Calculations on tetragonal Cs6K2O (I4/mmm, no. 139) with r2SCAN+rVV10 yield a cell volume V (18 atoms) of 1409 Å³. With optB88-vdW, we obtain for trigonal platinum disulphide (P-3m1, no. 164) (remark: doubtful: it relaxed to a cell whose proportions differ from the given one's by over 8%) a cell volume V of 56.63 Å³, a number of atoms in the cell of 3 and a volume per atom of 18.88 Å³. Calculations on orthorhombic TiVSi4 (F222, no. 22) with MACE-MPA-0 (machine-learned potential) yield a volume of the conventional unit cell of 317.3 Å³, a number of atoms in the cell of 24 and a volume per atom of 13.22 Å³. With r2SCAN, we obtain for hexagonal Ca2NI (P6_3/mmc, no. 194) a unit-cell volume of 181.9 Å³ and a number of formula units Z of 2. Calculations on Na2TaNbO6 (R3) with PBEsol yield a volume of the conventional unit cell (hexagonal axes) of 356.7 Å³ and a number of formula units Z of 3. Calculations on monoclinic SnGe (P2/c, no. 13) with GFN1-xTB (tight binding) yield a unit-cell volume of 81.21 Å³, a number of formula units Z of 2 and a volume per atom of 20.30 Å³. With B3LYP, we obtain for monoclinic La7Ag8GaO16 (Cm, no. 8) a volume of the conventional unit cell of 1237 Å³ and a number of formula units Z of 2. Calculations on cubic PtCd2 (Fm-3m, no. 225) with PBE yield a volume of the unit cell of 268.0 Å³ and a number of formula units Z of 4.